GaN(0001)A [P6$_{3}$mc]/GaSe(0001) [P6$_{3}$/mmc] interface by r2SCAN+rVV10 → work of interfacial separation 0.417 J/m², shortest distance across the interface 1.83 Å, dipole-induced potential shift at the interface -0.255 eV